Simulation summary

SrPt2Al [R-3m, No. 166]; DFT-r2SCAN; density of states at the Fermi energy including spin-orbit interaction: 0.43 per eV per atom
BaLaAuSi3 [Fmmm, No. 69]; DFT-r2SCAN; density of states at the Fermi energy including spin-orbit interaction: 0.54 per eV per atom
CaSn2Se4 [Cmcm, No. 63]; r2SCAN+rVV10; density of states at the Fermi energy including spin-orbit interaction: 0.25 per eV per atom
Pt2AuZn [R-3m, No. 166]; DFT-r2SCAN; density of states at the Fermi energy including spin-orbit interaction: 0.45 per eV per atom